r²SCAN+rVV10 gives Sr$_4$PdBi$_8$ (Pmm2, orthorhombic) a mean Bader effective charge Q$_B$ of Sr of 1.37 e, a mean Bader effective charge Q$_B$ of Pd of -0.69 e and a mean Bader effective charge Q$_B$ of Bi of -0.60 e.
r²SCAN predicts that Mg$_{14}$ZnIn (P4/mmm, tetragonal) has a mean Bader effective charge Q$_B$ of Mg of 0.47 e, a mean Bader effective charge Q$_B$ of Zn of -3.05 e and a mean Bader effective charge Q$_B$ of In of -3.48 e.
r²SCAN+rVV10 gives CsPa$_2$Br$_8$ (P-1, triclinic) a mean Bader effective charge Q$_B$ of Cs of 0.88 e, a mean Bader effective charge Q$_B$ of Pa of 2.12 e and a mean Bader effective charge Q$_B$ of Br of -0.64 e.
r²SCAN+U predicts that PbMoP$_2$O$_8$ (C2/c, monoclinic) has a mean Bader effective charge Q$_B$ of Pb of 1.55 e, a mean Bader effective charge Q$_B$ of Mo of 2.47 e, a mean Bader effective charge Q$_B$ of P of 3.89 e and a mean Bader effective charge Q$_B$ of O of -1.47 e.